Calculated properties

formula  space group  functional  mean atomic volume [Å3/atom]
YBiHfO5  P21/c  r2SCAN+rVV10  14